DFT results

At the r2SCAN level, Mg2NbGa2B4 (P-3m1, trigonal) shows a conventional cell volume of 110.3 Å³ and a number of formula units Z of 1.
According to r2SCAN, LaSO (Cmce, orthorhombic) has a volume of the unit cell (Z = 8) of 467.9 Å³.
At the PBE level, MgCdZn2O4 (P3m1, trigonal) shows a volume of the unit cell (8 atoms) of 107.4 Å³.
At the PBE level, Ag3NbS4 (P-43m) shows a unit cell volume of 222.3 Å³ and a number of formula units Z of 1.
At the PBEsol level, MoSi2-type Hf2Cu (I4/mmm, tetragonal) shows a unit cell volume (6 atoms) of 108.1 Å³ and a volume per atom of 18.01 Å³.
At the r2SCAN level, L10 PtHg shows a cell volume V of 35.18 Å³ and a number of formula units Z of 1.
According to PET-MAD-S 1.6 (machine-learned potential), YRh2Bi2 (Pmmn) has a conventional cell volume of 225.2 Å³, a number of formula units Z of 2 and a volume per atom of 22.52 Å³.
At the r2SCAN+rVV10 level, Sc2Au3P4 (P-1) shows a volume of the unit cell of 359.8 Å³ and a number of atoms in the cell of 18.